Computed values

[DFT-HSE06] Zr3SnO8 [No. 215]: computed smallest direct gap = 5.82 eV, computed band gap with SOC = 5.77 eV, computed spin-orbit-corrected direct band-gap energy = 5.82 eV
[DFT-HSE06] Mg2SiO4 (dimagnesium silicate) [No. 36], H_i: ε(+/−) − Ev = 4.41 eV, Ec − ε(+/−) = 2.33 eV
[DFT-r2SCAN] NbPt14Zn [No. 123]: Fermi-level DOS projected onto Nb 4d orbitals (per eV per Nb atom) = 0.52, Fermi-level DOS projected onto Pt 5d orbitals (per eV per Pt atom) = 1.06, Fermi-level DOS projected onto Zn 3d orbitals (per eV per Zn atom) = 0.015
[DFT-HSE06] Ba2Sn [Pnma]: computed smallest direct gap = 0.36 eV, computed band gap with SOC = 0.36 eV, computed spin-orbit-corrected direct band-gap energy = 0.36 eV
[r2SCAN+rVV10] BaBiS3 [No. 19]: hole eff. mass (a direction) = 0.98 m_e, b-axis hole effective mass = 2.3 m_e, m*h,∥c = 2.3 m_e
[DFT-r2SCAN] TaNb2Pt3 [No. 51]: unscreened intraband plasma energy = 4.81 eV, minimum unscreened plasma energy over polarizations = 3.20 eV, position of the lowest plasmon resonance = 13.72 eV, localized surface plasmon resonance quality factor −ε1/ε2 at 633 nm = 0.17, opaque-surface solar absorptance α_sol = 36 %, luminous transmittance T_lum for a 10 nm thin film = 15 %
[r2SCAN + SOC] SrMgF4 (strontium magnesium tetrafluoride) [No. 63], holes (remark: The holes are so heavy that they may hop rather than move in bands, which the calculation assumes): Seebeck coefficient at 900 K and a carrier concentration of 1e+18 cm⁻³ = 896 μV/K, Seebeck coefficient at 900 K and a carrier concentration of 1e+19 cm⁻³ = 698 μV/K, Seebeck coefficient at 900 K and a carrier concentration of 1e+20 cm⁻³ = 500 μV/K, Seebeck coefficient at 900 K and a carrier concentration of 1e+21 cm⁻³ = 301 μV/K
[DFT-r2SCAN] Au2Zn2Sb [No. 139]: ε1 at 633 nm = -12, imaginary part of the dielectric function at 633 nm = 25
[DFT-r2SCAN] Ca7LaPt2 [No. 5]: formation energy from the elements = -0.50 eV atom⁻¹
[r2SCAN+rVV10] Na2PdCl5 [No. 63]: number of electrons in occupied 4d states per Pd atom = 8.5, centre of gravity of the occupied Pd 4d states with respect to the Fermi energy = -3.34 eV, number of electrons in occupied 3p states per Cl atom = 5.5, centre of gravity of the occupied Cl 3p states with respect to the Fermi energy = -2.71 eV
[DFT-r2SCAN] TlBe2PuF8 [No. 148]: formation energy from the elements = -3.41 eV atom⁻¹
[HSE06 + SOC] Fe2P-type Pt2Ge [No. 189]: intrinsic σ/τ along the a axis at room temperature = 280 ×10¹⁸ per Ω m s, intrinsic σ/τ along the a axis at 600 K = 280 ×10¹⁸ per Ω m s, intrinsic σ/τ along the a axis at 900 K = 280 ×10¹⁸ per Ω m s, undoped conductivity σ along lattice vector c divided by scattering time τ at room temperature = 570 ×10¹⁸ per Ω m s, undoped conductivity σ along lattice vector c divided by scattering time τ at 600 K = 570 ×10¹⁸ per Ω m s, undoped conductivity σ along lattice vector c divided by scattering time τ at 900 K = 560 ×10¹⁸ per Ω m s
[r2SCAN with HSE06 band edges] CaAgScS3 [No. 11], H_i: ε(+/−) − Ev = 1.14 eV, Ec − ε(+/−) = 0.42 eV
[r2SCAN+rVV10] Hf3Fe2Si3 [No. 63]: total magnetic moment per atom = 0.00 μB per atom
[DFT-r2SCAN] Ti6NiPd5 [No. 12]: EFG tensor eigenvalue Vzz for Ni = -1.41 ×10²¹ V/m², η of the EFG at Ni = 0.13, magnitude of the Ni quadrupole coupling constant = 5.50 MHz, maximum nickel nuclear quadrupole resonance (NQR) frequency = 2.76 MHz
[r2SCAN+U] Li2FeTeO6 [P1]: magnitude of the spin contribution to the iron magnetic moment in the presence of SOC = 3.45 Bohr magnetons
[r2SCAN+U] Ba2NiPdO5 [Cmc21]: 11 component of the elastic stiffness tensor in Voigt notation = 211 GPa, 12 component of the elastic stiffness tensor in Voigt notation = 48.6 GPa, 13 component of the elastic stiffness tensor in Voigt notation = 71.3 GPa, 22 component of the elastic stiffness tensor in Voigt notation = 95.2 GPa, 23 component of the elastic stiffness tensor in Voigt notation = 67.1 GPa, 33 component of the elastic stiffness tensor in Voigt notation = 126 GPa
[DFT-r2SCAN] Hf8C2O [No. 12]: imaginary dielectric function ε2 (interband only) at 3 eV = 12, imaginary dielectric function ε2 (interband only) at 5 eV = 8.0
[PET-MAD-S 1.6+D3(BJ) (machine-learned potential)] NaInSTe [No. 9]: formation energy from the elements = -0.94 eV atom⁻¹
[r2SCAN with HSE06 band edges] Zn2Si2AsP3 [No. 5], V_Zn, optimal growth conditions for forming the defect (remark: further charges may be stable): defect formation energy with EF halfway between the VBM and CBM = 1.82 eV
[HSE06 + SOC] SrAuScTe3 [No. 11], electrons in the conduction band: Seebeck coefficient at 900 K and a carrier concentration of 1e+18 cm⁻³ = -167 μV/K, Seebeck coefficient at 900 K and a carrier concentration of 1e+19 cm⁻³ = -343 μV/K, Seebeck coefficient at 900 K and a carrier concentration of 1e+20 cm⁻³ = -175 μV/K
[r2SCAN+rVV10] NH4C2HO4 [No. 14]: energy above the hull (EAH) = 65 meV atom⁻¹, E_coh per atom = 4.52 eV atom⁻¹, density = 1.71 g/cm³
[rSCAN] MgZrRhCu [F-43m]: volume per atom = 16.2 A^3/atom
[DFT-r2SCAN] Ti2GaO [No. 194]: middle principal plasma frequency normalised by the highest = 0.75, total solar absorptance of a smooth, flat surface = 43 %, daylight transmittance at a film thickness of 10 nm = 21 %, localized surface plasmon resonance quality factor −ε1/ε2 at 633 nm = 0.15, R at 633 nm = 62 %, absolute reflectance anisotropy between polarizations at 633 nm = 16 points